DFT results

Compound & Space group & Theory & Remark & ΔE relative to P-3m1 [meV/atom] \\
\hline
SrAg₂Te₂ & C2/c & LDA & doubtful: it includes the strain energy of another functional's geometry & 86.20 \\